Calculated properties

Compound	Space group	Theory	Result
SrTe3	P-421m	r2SCAN+rVV10	m* of holes parallel to the (001) plane 0.60 m_e; mh* (∥ c) 0.93 m_e
orthorhombic BrClI2Ti2	Pmn21	r2SCAN+U+rVV10	hole effective mass along b 7.9 m_e; hole effective mass along the a axis 12 m_e
rhombohedral Br3PbTl	R3c	r2SCAN+rVV10	m* of holes parallel to the (001) plane 0.49 m_e; mh* (∥ c) 0.94 m_e
CsTlTe	C2/m	r2SCAN+rVV10	hole effective mass along b 1.1 m_e; hole effective mass at 7° from the a axis 2.1 m_e; hole effective mass at 7° from the normal to the ab plane 11 m_e
trigonal CF2Gd2	P-3m1	r²SCAN	m* of holes parallel to the (001) plane 2.4 m_e; mh* (∥ c) 27 m_e
hexagonal Ba2NbO6Rh	P63/mmc	r²SCAN	m* of holes parallel to the (001) plane 3.0 m_e; mh* (∥ c) 18 m_e
triclinic C9H10NO9Sm	P-1	r2SCAN+rVV10	hole effective mass at 4° from the b axis 45 m_e
Cu3AsS3	C2/c	r²SCAN	hole effective mass along b 0.77 m_e; effective mass of holes at 4° to the bc-plane normal 1.3 m_e; mh at 4° to [001] 3.6 m_e
CmBN2	R-3c	r²SCAN	m* of holes parallel to the (001) plane 2.1 m_e; mh* (∥ c) 5.2 m_e
monoclinic O12P4Ti	C2/c	r²SCAN	mh at 9° to [001] 23 m_e; hole effective mass along b 48 m_e
orthorhombic RbCuSb2Se4·H2O	Pnma	r²SCAN	hole effective mass along b 0.45 m_e; hole effective mass along the a axis 3.2 m_e; mh* (∥ c) 5.3 m_e
monoclinic C12H15NO5S	P21	r2SCAN+rVV10	hole effective mass along b 3.4 m_e; hole effective mass along the a axis 13 m_e